Simulation summary

[DFT (LDA)] Si4GeSn3 (space group P2, monoclinic): lowest optical phonon at the zone centre (negative if imaginary) = 57.68 cm⁻¹
[DFT-HSE06] Sc2InSe4 (space group Cmcm): calculated band gap = 0.00 eV
[HSE06 + SOC] MgZn(SO4)2 (space group P21/c, monoclinic), hole carriers: highest power factor over relaxation time (300 K) = 26 ×10¹⁰ W/(m K² s), highest power factor over relaxation time (600 K) = 32 ×10¹⁰ W/(m K² s), highest power factor over relaxation time (900 K) = 30 ×10¹⁰ W/(m K² s)
[DFT-r2SCAN] intermetallic Ta3Nb8(001) slab (space group C2/m, monoclinic), 18.6 Å film: density of states within about 0.2 eV of the Fermi level = 1.292 states/eV per atom